With r2SCAN+rVV10, we obtain for Ba3AsP (space group P21/c) a Pugh's ductility index (B/G) of 2.23, a longitudinal sound velocity v_L of 3.23 km/s, a transverse speed of sound of 1.71 km/s, a mean acoustic wave velocity of 1.91 km/s, a T_D of 171 K and a minimum lattice thermal conductivity of 0.33 W/m·K.
Calculations on CrFe5Ni6 (space group C2/m) with r2SCAN yield a ρλ figure of merit along the worst transport axis of 15.3 ×10⁻¹⁶ Ω m² and a transport spin polarisation of 54 %.
Calculations on ZrMg2Ga (space group I4/mmm) with WC yield an electronic DOS in a window of about ±0.2 eV centered on the Fermi energy of 0.982 states/eV per atom and an average Fermi velocity of 3.243 10⁵ m/s.
Calculations on NbSiSb (space group P4/nmm) with r2SCAN with spin–orbit coupling (remark: The undoped crystal's own electrons and holes change the coefficient by 10 μV/K or more up to 10²¹ per cm³ at 300 K, up to 10²¹ at 600 K and up to 10²¹ at 900 K, and the second set's often at heavier doping and lower temperature too. Those values, of which some even have their sign reversed, hang on the overlap, and on giving electrons and holes the same relaxation time. HSE06 gives these bands no gap) yield an a-axis electrical conductivity per relaxation time σ/τ of the undoped material at 300 K of 100 ×10¹⁸ per Ω m s, an a-axis electrical conductivity per relaxation time σ/τ of the undoped material at 600 K of 100 ×10¹⁸ per Ω m s, an a-axis electrical conductivity per relaxation time σ/τ of the undoped material at 900 K of 110 ×10¹⁸ per Ω m s, an intrinsic electrical conductivity in the c direction divided by the relaxation time at 300 K of 95 ×10¹⁸ per Ω m s, an intrinsic electrical conductivity in the c direction divided by the relaxation time at 600 K of 96 ×10¹⁸ per Ω m s and an intrinsic electrical conductivity in the c direction divided by the relaxation time at 900 K of 97 ×10¹⁸ per Ω m s.
Calculations on amorphous Al38Zr36Hf26 oxynitride with 27% N with r2SCAN+rVV10 (remark: a learned potential made the glass) yield a density of 6.101 g cm⁻³, an elastic modulus of 157.883 GPa, an average coordination number of the cations of 5.552, an average bond length of 2.052 Å and a formation energy per atom of -2.931 eV per atom.
With r2SCAN, we obtain for Mg6Ni2In (space group Immm) a C44 of 11.7 GPa, a C55 of 33.8 GPa and a C66 of 44.4 GPa.
With r2SCAN with HSE06 band edges, we obtain for Ga_Sr in Sr5Ga6O14 (space group P2_1/c) (site 4e at 0.16 0.09 0.47, in the growth that favours it most) an energy of formation for net charge 0 with the electron chemical potential at the VBM of 1.82 eV and an energy of formation for net charge -1 with the electron chemical potential at the VBM of 5.07 eV.
Calculations on ZrCuAuAl (space group P-6m2) with r2SCAN yield a N(E_F) of 0.50 per eV per atom.